According to DFT-r2SCAN, SrCo2NbN3 (Cmmm) has a theoretical band gap of 0.00 eV.
According to r2SCAN+rVV10, Ag2Zn2Cl7 (C2/m, no. 12) has a theoretical band gap of 0.13 eV.
According to DFT-r2SCAN, VRuRh2 (P4/mmm, no. 123) has a theoretical band gap of 0.00 eV.
According to DFT-r2SCAN, CaZn2 (Fd-3m) has a theoretical band gap of 0.00 eV.
According to DFT-HSE06, CuAgSbO3 (Pc, no. 7) (P = 5 GPa) has a theoretical band gap of 2.51 eV.
According to HSEsol, Sc4SiGeS2 (I-4m2, no. 119) (in the unit cell of Y4SiGeS2) has a theoretical band gap of 0.00 eV.
According to DFT-HSE06, Cu3BrF4 (C2/c, no. 15) has a theoretical band gap of 0.29 eV.
According to BEEF-vdW, Nb6PtAl (Pm-3, no. 200) has a theoretical band gap of 0.00 eV.
At the DFT-r2SCAN level, SnP2O6 (Cc, no. 9) shows a theoretical band gap of 4.20 eV.
At the GW (G0W0 from r2SCAN) level, PKU-5 (Al4B6O15) shows a theoretical band gap of 9.35 eV.
At the M06-SX level, IrPdO4 (Cmmm, no. 65) (+2.25% biaxial strain in (001), no Poisson relaxation) shows a theoretical band gap of 0.00 eV.
According to HSE06 with spin-orbit coupling, CsNbB2O6 (Pmn21) (on the r2SCAN structure) has a theoretical band gap of 4.81 eV.
At the DFT-HSE06 level, Y6Ga2O (Fm-3m, no. 225) shows a theoretical band gap of 0.00 eV.
At the DFT-HSE06 level, Cs2CeCl4F2 (C2/m, no. 12) shows a theoretical band gap of 3.41 eV.
According to DFT-r2SCAN, Pd2AgTl (P4/mmm, no. 123) has a theoretical band gap of 0.00 eV.
At the DFT-HSE06 level, Tl2EuP2S7 (P-1) shows a theoretical band gap of 0.38 eV.